DFT results

Zr3RhFe2Al3 [P-62m] was studied in optPBE-vdW, where its volume equals 16 Å³ per atom.